DFT results

AgAlSeS [I212121], electrons by r²SCAN+SOC => thermoelectric power at room temperature and a carrier density of 1e+18 cm⁻³ -296 uV/K, thermoelectric power at room temperature and a carrier density of 1e+19 cm⁻³ -122 uV/K, thermoelectric power at room temperature and a carrier density of 1e+20 cm⁻³ -32 uV/K
BaAg2In2 [I4/mmm] by r2SCAN => avg. Bader vol. (Ba) 28.9 Å3, avg. Bader vol. (Ag) 26.1 Å3, avg. Bader vol. (In) 27.8 Å3
monolayer TiS3 on NbN(100) by r²SCAN+rVV10 (remark: the sheet didn't stay whole) => interface distance d 2.60 angstrom, work function Φ of the contact 3.23 eV, change in E_vac after adding the 2D layer 1.77 eV
GeAs2S2Te2 [R3m] by rVV10 => lowest zone-center optical phonon frequency (negative if imaginary) -55.55 cm-1
BaAgW2O8 [P-1] by r2SCAN => minimum tungsten–oxygen bond distance d_min 1.75 angstrom, minimum silver–oxygen bond distance d_min 2.09 angstrom, minimum barium–oxygen bond distance d_min 2.63 angstrom
VGe2 on a ZnSe(001) substrate by r²SCAN with HSE06 band edges (remark: this method failed its lab check) => barrier height ΦBn 1.22 eV, barrier height ΦBp 1.07 eV
KSrAsO4·8H2O [I41md] by r2SCAN (remark: signs depend on the cell's orientation) => piezoelectric strain coefficient d15 0.1 pC/N, piezoelectric strain coefficient d31 -0.3 pC/N, piezoelectric strain coefficient d33 -0.8 pC/N
VSb2Se4 [C2/m], at 600 K by r²SCAN+rVV10 => b-axis lattice thermal conductivity 1.9 W/(m·K)
PdNi2Ga [P4/mmm], +1.6% biaxial strain in the (110) plane, other dimensions held by PET-OMat-S (machine-learned potential) (remark: without LO-TO splitting) => maximum zone-center phonon frequency (no LO-TO splitting) 234 cm-1
Mg3Rh4Ge [I4/mmm] by r2SCAN => elastic modulus c11 272 GPa, elastic modulus c12 93.2 GPa, elastic modulus c13 98.5 GPa, elastic modulus c33 242 GPa, elastic modulus c44 85.2 GPa, elastic modulus c66 79.6 GPa
(100)-oriented MgGaAs surface [C2], 11.1 Å film by PBEsol => surface electron affinity χ 4.39 eV
AuGaS2 [Cc], Ga-on-S antisite defect, site 4a at 0.17 0.38 0.18, in the growth that favours it most by r²SCAN with HSE06 band edges (remark: further charges may be stable) => charge-state +3 formation energy (EF at the VB maximum) 3.55 eV, charge-state +2 formation energy (EF at the VB maximum) 3.22 eV, charge-state +1 formation energy (EF at the VB maximum) 3.11 eV, charge-state 0 formation energy (EF at the VB maximum) 3.85 eV, charge-state -1 formation energy (EF at the VB maximum) 4.81 eV, charge-state -2 formation energy (EF at the VB maximum) 6.74 eV
V2SiO4 [Pnma] by r²SCAN+U => K/G 2.07, vl 7.51 km s⁻¹, shear wave velocity 4.07 km s⁻¹, Debye sound velocity vD 4.54 km s⁻¹, Debye temperature TD 607 K, minimum phonon thermal conductivity 1.8 W/(m·K)
hexagonal GeO2 by r2SCAN => electron–LO-phonon coupling constant αe 1.58, binding energy of the electron polaron 114 meV, e⁻ polaron eff. mass 0.56 m0, effective LO phonon energy ħω_LO 71 meV
CuFeSe4 [P21/c] by r²SCAN+SOC => μ_orb of Fe (spins ∥ b) 0.066 μB
GaGe2Sb [I-42d], at 4.5 GPa by HSE06 => calculated minimum direct band gap 0.777 eV
Nb8TaIr23 [P4/mmm] by HSE06 => density of states within about 0.4 eV of the Fermi energy 0.301 states/eV per atom
MnNi3 [I4/mmm] by r2SCAN (remark: metallic, and in good metals electrons carry most of the heat) => electronic contribution to the thermal conductivity (WF law, PBEsol, 300 K) 73 W/(m·K), K/G 1.96, vl 6.10 km s⁻¹, shear wave velocity 3.36 km s⁻¹, Debye sound velocity vD 3.74 km s⁻¹, Debye temperature TD 498 K, minimum phonon thermal conductivity 1.4 W/(m·K)
K2PuCl6 [C2/m], (001) surface, 12.0 Å film by HISS (remark: doubtful: the cells may differ in a second way, such as a distortion that only some of them made, so their differences needn't come from the stated change) => surface electron affinity χ 4.53 eV
Mn2InMo3Se8 [R-3m] by r2SCAN (remark: the magnetic order is undecided) => magnetization M 0.50 Bohr magnetons per atom
La4N2Se3 [C2/c], Se-site As, site 8f at 0.12 0.13 0.54 by r²SCAN+rVV10 with HSE06 band edges => number of unpaired spins in charge state +1 0.00, number of unpaired spins in charge state 0 1, number of unpaired spins in charge state -1 0.00
RbNaAg2Te2 [P-3m1] by HSE06 => formation enthalpy -0.72 eV per atom
Ni3Te2 [Cmcm] by r2SCAN => calculated electronic band gap 0.00 eV
KNaLaCl5 [C2/c] by r²SCAN+rVV10 => valence-band separation Ev1 − Ev2 0.02 eV
ZrNb2C2 [C2/m], neutral vacancy on the C sublattice by r2SCAN => change in net magnetic moment per vacancy 0.00 μB
La2AgSb4 [P-4m2] by r²SCAN+rVV10 => avg. Bader vol. (La) 23.0 Å3, avg. Bader vol. (Ag) 21.6 Å3, avg. Bader vol. (Sb) 33.7 Å3
Tl2PuCl6 [P-3m1] by HSE06 => hole eff. mass (directional harmonic avg.) 2.367 m0, max. atomic spin moment ms 3.981 μB
W2SeTe3 [P-6m2] by r²SCANh => calculated largest gap near EF 0.717 eV, calculated energy of the lowest unoccupied state relative to the highest occupied state 0.717 eV
MnFe2ZnN [P4/mmm], +1% biaxial strain in the (110) plane by r2SCAN => lowest zone-center optical phonon frequency (negative if imaginary) 139.5 cm-1
Gd4Si2O7S3 [I41/amd] by r2SCAN => average QTAIM charge of Gd 2.12 e, average QTAIM charge of Si 3.31 e, average QTAIM charge of O -1.60 e, average QTAIM charge of S -1.31 e
ThIn3 [Pm-3m], temperature: 1000, phases: crystal by r2SCAN => mean atomic volume of the crystalline phase from first-principles MD at 1000 K 27.60 Å³/atom
Rb2PbGeCl6 [P1] by r²SCAN+rVV10 shifted to the HSE06 gap => refractive index n at 4° from [100] (λ = 589 nm) 2.10, n (λ = 589 nm, E at 58° to b) 2.11, RI at 589 nm (46° from the c axis) 2.24